Calculated properties

tetragonal Ni2PdGe2Si (#99) was studied in DFT-LDA, where its unit cell volume (Z = 1) equals 80.79 Å³ and its volume per atom equals 13.47 Å³.
trigonal GeBi2In2Te7 (#164) was studied in DFT-LDA, where its unit cell volume (12 atoms) equals 364.5 Å³ and its volume per atom equals 30.37 Å³.
Sc5YO9 (P31m) was studied in HSE06 hybrid DFT, where its unit cell volume equals 170.6 Å³ and its number of atoms in the cell equals 15.
Within r2SCAN meta-GGA, cubic Pt2TiZr3N (#227) is found to have a unit cell volume of 1847 Å³ and a number of atoms in the cell of 112.
Within r²SCAN+rVV10, triclinic rubidium niobate (RbNbO3) (#2) is found to have a unit-cell volume (Z = 4) of 357.4 Å³.
orthorhombic CrV11 (#65) was studied in DFT (PBEsol), where its unit cell volume (Z = 2) equals 306.5 Å³.
Within SevenNet-0 (machine-learned potential), Li3AgSn2O6 (P21) is found to have a volume of the conventional unit cell of 339.1 Å³ and a number of formula units Z of 2.
hexagonal InAgZr (#194) was studied in vdW-DF3-opt2, where its unit cell volume equals 120.9 Å³, its number of atoms in the cell equals 6 and its volume per atom equals 20.16 Å³.
Na4TeO5 (I4) was studied in PET-OMAD-S (machine-learned potential), where its cell volume equals 263.1 Å³ and its number of formula units Z equals 2.
Within r²SCAN+rVV10, BaAl2Si2 (I4/mmm) is found to have a unit cell volume of 226.7 Å³ and a number of atoms in the cell of 10.
Within DFT-LDA, tetragonal Co2LaAs2 (#139) is found to have a cell volume (10 atoms) of 162.8 Å³.
Within TM, TiIr2Al (Fm-3m) is found to have a unit cell volume of 226.7 Å³ and a number of formula units Z of 4.
Within r2SCAN meta-GGA, PdCuAs (I4mm) is found to have a volume of the unit cell (Z = 2) of 87.66 Å³.
rhombohedral Al4HgCaGe2 (#166) was studied in r2SCAN meta-GGA, where its unit cell volume (hexagonal axes) equals 502.8 Å³, its number of formula units Z equals 3 and its volume per atom equals 20.95 Å³.
Within DFT (PBEsol), tetragonal BiMgHg (#129) is found to have a unit cell volume (6 atoms) of 150.4 Å³ and a volume per atom of 25.06 Å³.
orthorhombic TiMnTlS3 (#63) was studied in r2SCAN meta-GGA, where its unit cell volume (24 atoms) equals 504.5 Å³.
orthorhombic Pb2Pt2Al4CaSr (#38) was studied in DFT (PBEsol), where its cell volume V (20 atoms) equals 441.0 Å³.
Within r2SCAN meta-GGA, orthorhombic magnesium orthogermanate (Mg2GeO4) (#36) is found to have a unit cell volume of 262.4 Å³ and a number of atoms in the cell of 28.
tetragonal TiPb2SiO6 (#123) was studied in DFT (PBEsol), where its cell volume V (10 atoms) equals 111.6 Å³.
rhombohedral Ca2SeS (#166) was studied in r²SCAN+rVV10, where its unit-cell volume (hexagonal axes, 12 atoms) equals 291.2 Å³.
monoclinic ZnMg2PbSe4 (#6) was studied in PET-MAD-S 1.6 (machine-learned potential), where its unit-cell volume equals 218.1 Å³ and its number of atoms in the cell equals 8.
cubic CsGeI3 (Pm-3m) was studied in vdW-DF, where its unit-cell volume equals 230.8 Å³ and its number of formula units Z equals 1.
Within r²SCAN+D3(BJ), orthorhombic PdK2S2 (#71) is found to have a volume of the conventional unit cell (Z = 2) of 235.2 Å³.
tetragonal Y3Ca (#123) was studied in OFR2, where its unit-cell volume (Z = 1) equals 136.0 Å³ and its volume per atom equals 34.00 Å³.